- HfV2WN2 [P4mm, No. 99]: PBEsol volume of the conventional unit cell 68.95 Å³, number of formula units Z 1
- La2PdPtSi4 [Amm2, No. 38]: PBEsol volume of the conventional unit cell (Z = 2) 311.3 Å³
- Mg5NbO6 [C2/m, No. 12]: r2SCAN (remark: doubtful: a missing or small moment may come from starting with too little spin, or none) volume of the conventional unit cell 233.7 Å³, number of atoms in the cell 24
- ZnPo [F-43m]: PET-MAD-S 1.6 (machine-learned potential) volume of the conventional unit cell (8 atoms) 253.2 Å³
- sodium perchlorate (NaClO4) [P-43m, No. 215]: r2SCAN volume of the conventional unit cell (Z = 1) 81.54 Å³
- Y2SeTe2 [P-6m2, No. 187]: MACE-MPA-0 (machine-learned potential) volume of the conventional unit cell 183.1 Å³, number of atoms in the cell 5
- ordered Zr0.5Ti0.5N [P4/mmm, No. 123]: PBE volume of the conventional unit cell 43.99 Å³, number of atoms in the cell 4, volume per atom 11.00 Å³
- CuAl6 [R-3]: EAM (force field) volume of the conventional unit cell (hexagonal axes) 335.7 Å³, number of formula units Z 3
- hafnium carbide (HfC) [P-6m2, No. 187]: PBEsol volume of the conventional unit cell (Z = 1) 25.92 Å³, volume per atom 12.96 Å³
- CoIrCuZn [F-43m, No. 216]: PET-OMat-S (machine-learned potential) volume of the conventional unit cell (Z = 4) 206.5 Å³, volume per atom 12.90 Å³
- Hg3S2 [P3_221, No. 154]: HSE06+D3 volume of the conventional unit cell (Z = 3) 358.5 Å³
- FePtPdNi [Pmmm]: EAM (force field) volume of the conventional unit cell 51.48 Å³, number of atoms in the cell 4
- lanthanum nickel manganite (La2NiMnO6) [P-62c, No. 190]: r2SCAN+U volume of the conventional unit cell 479.6 Å³, number of formula units Z 4
- nickel diselenide (NiSe2) [P-3m1, No. 164]: r2SCAN+rVV10 volume of the conventional unit cell 54.12 Å³, number of atoms in the cell 3, volume per atom 18.04 Å³
- Cu4MnSe4 [P-43m]: r2SCAN volume of the conventional unit cell (Z = 1) 174.7 Å³
- PdNiAuZn [F-43m, No. 216]: PBE volume of the conventional unit cell (Z = 4) 228.2 Å³
- AlIrO3 [P6_3/mmc, No. 194]: r2SCAN volume of the conventional unit cell 99.50 Å³, number of formula units Z 2
- LaFe2AmO6 [Pmn2_1, No. 31]: r2SCAN+U volume of the conventional unit cell 240.6 Å³, number of formula units Z 2
- MgO [P42/mnm]: rigid-ion Morse (force field) volume of the conventional unit cell 100.9 Å³, number of atoms in the cell 8
- ordered In0.625Al0.25Ga0.125Se [C2, No. 5]: r2SCAN volume of the conventional unit cell 859.4 Å³, number of atoms in the cell 32, volume per atom 26.86 Å³
- Sn5Se6 [C2/m]: r2SCAN volume of the conventional unit cell (Z = 2) 608.7 Å³
- Li2SiO3 [Cmc21]: PET-MAD-S 1.6+D3(BJ) (machine-learned potential) volume of the conventional unit cell (24 atoms) 228.6 Å³
- CaSn2O5 [Cmcm, No. 63]: r2SCAN volume of the conventional unit cell (32 atoms) 456.0 Å³
- GaAlS3 [Cc]: PBE volume of the conventional unit cell 454.0 Å³, number of atoms in the cell 20